Calculated properties

The (11-20) surface of α-LiAlO2 (R-3m) (14.0 Å film) was studied in HSE06@PBE, where its conduction band minimum below the vacuum level equals 1.89 eV.